Computed values

compound; symmetry; case; method; remark; result
amorphous 31Al2O3–27.8Ta2O5–41.3SiO2 (mol%); -; -; r²SCAN; a learned potential made the glass; E_form -2.988 eV/atom
Tl2SiS3; P-1, triclinic; -; r2SCAN+rVV10; -; "per-atom electron population of the occupied Tl(6s) states 1.9; normalized first moment of the occupied Tl 6s projected density of states about the VBM -3.96 eV; per-atom electron population of the occupied Tl(6p) states 0.9; per-atom electron population of the occupied Si(3p) states 2.2; per-atom electron population of the occupied S(3p) states 4.6; normalized first moment of the occupied S 3p projected density of states about the VBM -2.42 eV"
ZnMg2S3; Cc, monoclinic; -; SCAN0; -; calculated electronic band gap 5.11 eV
Hf5Si4; P41212, tetragonal; (110) slab, top layer half a layer of Hf, then 2 Si; r²SCAN; -; surface energy per unit area 2.09 J/m^2
BiMnO2Cl; P21/m; -; r2SCAN+U+rVV10; -; "formation energy relative to the convex hull 29 meV per atom; crystallographic density Dx 6.21 g/cc; formation enthalpy with spin-orbit coupling -1.570 eV/atom"
Ho2TeSe2; Fddd; neutral Se vacancy, Se-rich; r2SCAN+rVV10; -; defect formation enthalpy ΔHf 4.72 eV
IrYLaO6; P-31c, trigonal; -; r²SCAN; -; compression modulus 127 GPa
CsSbO2; C2/c, monoclinic; -; AFQMC on the volume (against r2SCAN); -; relative change in cell volume on going from DFT to auxiliary-field QMC -4.1 %
CaAgAsO4; Cmcm; holes; HSE06 + spin-orbit coupling; -; "maximum power factor per unit relaxation time (PF/τ) at room temperature 23 ×10¹⁰ W/(m K² s); maximum power factor per unit relaxation time (PF/τ) at 600 K 50 ×10¹⁰ W/(m K² s); maximum power factor per unit relaxation time (PF/τ) at 900 K 65 ×10¹⁰ W/(m K² s)"
Sn3BaS4; Pm, monoclinic; -; r²SCAN; -; compression modulus 35 GPa
Al3CuFe2; P4/mmm, tetragonal; +0.75% uniaxial strain along [110]; PET-OMat-S (machine-learned potential); -; lowest optical phonon frequency at Γ (imaginary shown as negative) 138.5 cm⁻¹
Pt3Cu4Au2; C2/m; -; r²SCAN; -; "Pt-5d N(EF) per eV per Pt atom 0.46; Cu-3d N(EF) per eV per Cu atom 0.14; Au-5d N(EF) per eV per Au atom 0.090"
NpPd3; Pm-3m; (110) surface, ending in half a plane of Pd over NpPd; r²SCAN; -; surface relaxation Δz of the outer Pd atoms (relative to the slab center, outward positive) -0.25 Å
Tl4H2SeSBr2; Pm, monoclinic; -; HSE06; -; calculated electronic band gap 2.34 eV
Tb in contact with CdSe(10-10); -; -; r²SCAN; -; interfacial energy γ -3.11 J/m^2
Al2InNiIr2Ti3; Amm2, orthorhombic; -; r²SCAN; -; volume per atom 15.3 Å3/atom
ordered Mo0.25W0.75Te2; Pm, monoclinic; -; rVV10; -; DOS near EF (about ±0.4 eV) 0.305 states/eV per atom
orthorhombic Li2PdO2(011) with a cubic Al(100) overlayer; -; -; r2SCAN+rVV10; this method failed a lab check: work of separation; interfacial work of separation 1.09 J/m^2
AuSbF6; Fm-3m, cubic; -; r²SCAN; -; "elastic modulus c11 36.8 GPa; elastic modulus c12 29.7 GPa; elastic modulus c44 -0.4 GPa"
ordered In0.25Ga0.25Al0.5Cl2; P-3m1, trigonal; -; r2SCAN+rVV10; -; "mean net atomic charge of In from Bader analysis 0.85 e; mean net atomic charge of Ga from Bader analysis 0.83 e; mean net atomic charge of Al from Bader analysis 2.46 e; mean net atomic charge of Cl from Bader analysis -0.82 e"
MnCuCs2Cl6; I4/mmm, tetragonal; (100) slab, 7.2 Å film; r²SCAN; -; magnetization M 0.40 Bohr magnetons per atom
Bi6GeTe10; R-3m, rhombohedral; -; r2SCAN+rVV10; -; "averaged Bi self-IFC 73 N/m; averaged Ge self-IFC 34 N/m; averaged Te self-IFC 68 N/m"
GaSiAsTe; P3m1, trigonal; no spin; r²SCAN; -; calculated electronic band gap 0.76 eV
Nb5N6; P63/mcm, hexagonal; Va_{N} migration, path: the easiest that leads in all three directions; r2SCAN on a learned potential's paths; -; migration barrier Em for 3D percolation 4.16 eV
ordered InAs0.75P0.25; Pmm2, orthorhombic; (001) slab, top layer half a layer of In, then AsP, from the bulk band edges; r2SCAN+rVV10; -; surface ionization energy 4.81 eV
Tc2P3; C2/m, monoclinic; hole-type charge carriers; HSE06 + spin-orbit coupling; -; "maximum power factor per unit relaxation time (PF/τ) at room temperature 0.068 ×10¹⁰ W/(m K² s); maximum power factor per unit relaxation time (PF/τ) at 600 K 0.30 ×10¹⁰ W/(m K² s); maximum power factor per unit relaxation time (PF/τ) at 900 K 0.70 ×10¹⁰ W/(m K² s)"
Cs2YbInI6; Fm-3m; -; r2SCAN+rVV10; -; enthalpy of formation -1.40 eV/atom
SrMg2Au2; I4/mmm; -; r²SCAN; -; "Re εr at 633 nm wavelength -13; ε2 at 633 nm 14"
Pu2CaTl3Te6; C2/m, monoclinic; -; r2SCAN+rVV10; -; "electric field gradient Vzz at Ca 0.36 ×10²¹ V/m²; calcium electric field gradient (EFG) asymmetry parameter 0.31; absolute value of the nuclear quadrupole coupling constant of calcium 0.352 MHz; highest Ca NQR frequency 0.075 MHz"
A15 Nb3Ga; Pm-3n; -; r²SCAN; -; "absorption cross section per unit volume of a small sphere in water from 400 to 700 nm 11 μm²/μm³; absorption cross section per unit volume of a small sphere in water from 700 to 1350 nm 4.7 μm²/μm³"
Pd6Mg5Si; Cmmm, orthorhombic; (010) slab, top layer 2 Mg, then 2 Pd; r²SCAN; -; surface energy per unit area 1.11 J/m^2
AlRbAs2O7; P-1, triclinic; hole-type charge carriers; HSE06 + spin-orbit coupling; The holes are so heavy that they may hop rather than move in bands, which the calculation assumes; "maximum power factor per unit relaxation time (PF/τ) at room temperature 7.6 ×10¹⁰ W/(m K² s); maximum power factor per unit relaxation time (PF/τ) at 600 K 8.7 ×10¹⁰ W/(m K² s); maximum power factor per unit relaxation time (PF/τ) at 900 K 8.8 ×10¹⁰ W/(m K² s)"